| Formula | Symmetry | Theory | Result |
|---|---|---|---|
| TiPd4Al5 | P4/mmm, no. 123 | r²SCAN | one-dimensional rms displacement of Ti atoms at 0 K 0.043 Å; one-dimensional rms displacement of Pd atoms at 0 K 0.040 Å; one-dimensional rms displacement of Al atoms at 0 K 0.051 Å |
| monazite-type SmPO4 | - | r²SCAN | one-dimensional rms displacement of Sm atoms at 0 K 0.031 Å; one-dimensional rms displacement of P atoms at 0 K 0.038 Å; one-dimensional rms displacement of O atoms at 0 K 0.056 Å |
| LaAlSe2 | Pm | r²SCAN | one-dimensional rms displacement of La atoms at 0 K 0.035 Å; one-dimensional rms displacement of Al atoms at 0 K 0.057 Å; one-dimensional rms displacement of Se atoms at 0 K 0.043 Å |
| LiCaN | Pnma, no. 62 | r²SCAN | one-dimensional rms displacement of Li atoms at 0 K 0.081 Å; one-dimensional rms displacement of Ca atoms at 0 K 0.047 Å; one-dimensional rms displacement of N atoms at 0 K 0.061 Å |
| BaZn2(PO4)2 | P2_1/c, no. 14 | r²SCAN | one-dimensional rms displacement of Ba atoms at 0 K 0.040 Å; one-dimensional rms displacement of Zn atoms at 0 K 0.045 Å; one-dimensional rms displacement of P atoms at 0 K 0.043 Å; one-dimensional rms displacement of O atoms at 0 K 0.063 Å |
| CrSnF4 | C2/c, no. 15 | r2SCAN+U | one-dimensional rms displacement of Cr atoms at 0 K 0.046 Å; one-dimensional rms displacement of Sn atoms at 0 K 0.043 Å; one-dimensional rms displacement of F atoms at 0 K 0.069 Å |
| ordered CdTe0.75Se0.25 | P-43m, no. 215 | r2SCAN+rVV10 | one-dimensional rms displacement of Cd atoms at 0 K 0.049 Å; one-dimensional rms displacement of Te atoms at 0 K 0.043 Å; one-dimensional rms displacement of Se atoms at 0 K 0.047 Å |
| Nd3Sb5O12 | I-43m, no. 217 | r²SCAN | one-dimensional rms displacement of Nd atoms at 0 K 0.034 Å; one-dimensional rms displacement of Sb atoms at 0 K 0.035 Å; one-dimensional rms displacement of O atoms at 0 K 0.060 Å |
| CsSbO(OH)4 | P-1, no. 2 | r²SCAN | one-dimensional rms displacement of Cs atoms at 0 K 0.048 Å; one-dimensional rms displacement of Sb atoms at 0 K 0.038 Å; one-dimensional rms displacement of O atoms at 0 K 0.068 Å; one-dimensional rms displacement of H atoms at 0 K 0.136 Å |
| ordered Mg0.25Zn0.75F2 | Cm, no. 8 | r²SCAN | one-dimensional rms displacement of Mg atoms at 0 K 0.052 Å; one-dimensional rms displacement of Zn atoms at 0 K 0.044 Å; one-dimensional rms displacement of F atoms at 0 K 0.068 Å |
| Mg3MnN4 | Pmn2_1, no. 31 | r²SCAN | one-dimensional rms displacement of Mg atoms at 0 K 0.053 Å; one-dimensional rms displacement of Mn atoms at 0 K 0.035 Å; one-dimensional rms displacement of N atoms at 0 K 0.055 Å |
| SrPd2Ge2 | I4/mmm | r²SCAN | one-dimensional rms displacement of Sr atoms at 0 K 0.043 Å; one-dimensional rms displacement of Pd atoms at 0 K 0.044 Å; one-dimensional rms displacement of Ge atoms at 0 K 0.044 Å |
| Ba2Se3 | Cmc21 | r2SCAN+rVV10 | one-dimensional rms displacement of Ba atoms at 0 K 0.045 Å; one-dimensional rms displacement of Se atoms at 0 K 0.051 Å |
| AgAlCr4Se8 | F-43m, no. 216 | r²SCAN | one-dimensional rms displacement of Ag atoms at 0 K 0.044 Å; one-dimensional rms displacement of Al atoms at 0 K 0.051 Å; one-dimensional rms displacement of Cr atoms at 0 K 0.043 Å; one-dimensional rms displacement of Se atoms at 0 K 0.040 Å |
| Ba2OTe | P4/nmm, no. 129 | r2SCAN+rVV10 | one-dimensional rms displacement of Ba atoms at 0 K 0.041 Å; one-dimensional rms displacement of O atoms at 0 K 0.065 Å; one-dimensional rms displacement of Te atoms at 0 K 0.043 Å |
| CaFe2O4-type BaDy2O4 | - | r²SCAN | one-dimensional rms displacement of Ba atoms at 0 K 0.035 Å; one-dimensional rms displacement of Dy atoms at 0 K 0.030 Å; one-dimensional rms displacement of O atoms at 0 K 0.057 Å |
| Sr2CaBi2 | P-3m1, no. 164 | r2SCAN+rVV10 | one-dimensional rms displacement of Sr atoms at 0 K 0.048 Å; one-dimensional rms displacement of Ca atoms at 0 K 0.063 Å; one-dimensional rms displacement of Bi atoms at 0 K 0.038 Å |
| Ca3TeS2 | P-3m1, no. 164 | r2SCAN+rVV10 | one-dimensional rms displacement of Ca atoms at 0 K 0.051 Å; one-dimensional rms displacement of Te atoms at 0 K 0.038 Å; one-dimensional rms displacement of S atoms at 0 K 0.053 Å |
| La2CuTiS5 | Cmc2_1, no. 36 | r²SCAN | one-dimensional rms displacement of La atoms at 0 K 0.036 Å; one-dimensional rms displacement of Cu atoms at 0 K 0.049 Å; one-dimensional rms displacement of Ti atoms at 0 K 0.046 Å; one-dimensional rms displacement of S atoms at 0 K 0.050 Å |
| BaSr2CrO5 | I4/mcm, no. 140 | r2SCAN+U | one-dimensional rms displacement of Ba atoms at 0 K 0.038 Å; one-dimensional rms displacement of Sr atoms at 0 K 0.040 Å; one-dimensional rms displacement of Cr atoms at 0 K 0.038 Å; one-dimensional rms displacement of O atoms at 0 K 0.067 Å |
| KHoBeF6 | P2_1/m, no. 11 | r²SCAN | one-dimensional rms displacement of K atoms at 0 K 0.064 Å; one-dimensional rms displacement of Ho atoms at 0 K 0.031 Å; one-dimensional rms displacement of Be atoms at 0 K 0.059 Å; one-dimensional rms displacement of F atoms at 0 K 0.065 Å |
| K2MgRuH6 | P-3m1 | r²SCAN | one-dimensional rms displacement of K atoms at 0 K 0.067 Å; one-dimensional rms displacement of Mg atoms at 0 K 0.060 Å; one-dimensional rms displacement of Ru atoms at 0 K 0.041 Å; one-dimensional rms displacement of H atoms at 0 K 0.147 Å |
| Sr2CrO3Br | P4/nmm | r2SCAN+U+rVV10 | one-dimensional rms displacement of Sr atoms at 0 K 0.039 Å; one-dimensional rms displacement of Cr atoms at 0 K 0.037 Å; one-dimensional rms displacement of O atoms at 0 K 0.059 Å; one-dimensional rms displacement of Br atoms at 0 K 0.045 Å |
| Sb2Te2Se | R3m, no. 160 | r2SCAN+rVV10 | one-dimensional rms displacement of Sb atoms at 0 K 0.046 Å; one-dimensional rms displacement of Te atoms at 0 K 0.041 Å; one-dimensional rms displacement of Se atoms at 0 K 0.050 Å |
| CuSnIrS4 | Imma, no. 74 | r²SCAN | one-dimensional rms displacement of Cu atoms at 0 K 0.051 Å; one-dimensional rms displacement of Sn atoms at 0 K 0.035 Å; one-dimensional rms displacement of Ir atoms at 0 K 0.027 Å; one-dimensional rms displacement of S atoms at 0 K 0.045 Å |
| Ca2BN2F | Pnma, no. 62 | r²SCAN | one-dimensional rms displacement of Ca atoms at 0 K 0.049 Å; one-dimensional rms displacement of B atoms at 0 K 0.058 Å; one-dimensional rms displacement of N atoms at 0 K 0.062 Å; one-dimensional rms displacement of F atoms at 0 K 0.063 Å |
| CaAl2As2 | R-3m, no. 166 | r²SCAN | one-dimensional rms displacement of Ca atoms at 0 K 0.053 Å; one-dimensional rms displacement of Al atoms at 0 K 0.054 Å; one-dimensional rms displacement of As atoms at 0 K 0.042 Å |
| VO(SeO3) | P2_1/c, no. 14 | r2SCAN+U | one-dimensional rms displacement of V atoms at 0 K 0.040 Å; one-dimensional rms displacement of Se atoms at 0 K 0.038 Å; one-dimensional rms displacement of O atoms at 0 K 0.061 Å |
| Ca3MgSe4 | P4/mmm, no. 123 | r2SCAN+rVV10 | one-dimensional rms displacement of Ca atoms at 0 K 0.051 Å; one-dimensional rms displacement of Mg atoms at 0 K 0.077 Å; one-dimensional rms displacement of Se atoms at 0 K 0.044 Å |
| CuCrZrS4 | Cm | r²SCAN | one-dimensional rms displacement of Cu atoms at 0 K 0.053 Å; one-dimensional rms displacement of Cr atoms at 0 K 0.043 Å; one-dimensional rms displacement of Zr atoms at 0 K 0.042 Å; one-dimensional rms displacement of S atoms at 0 K 0.049 Å |
| ZnInAlO4 | Cmcm, no. 63 | r²SCAN | one-dimensional rms displacement of Zn atoms at 0 K 0.043 Å; one-dimensional rms displacement of In atoms at 0 K 0.032 Å; one-dimensional rms displacement of Al atoms at 0 K 0.043 Å; one-dimensional rms displacement of O atoms at 0 K 0.054 Å |
| V3Zn2N | P4_132, no. 213 | r²SCAN | one-dimensional rms displacement of V atoms at 0 K 0.037 Å; one-dimensional rms displacement of Zn atoms at 0 K 0.038 Å; one-dimensional rms displacement of N atoms at 0 K 0.050 Å |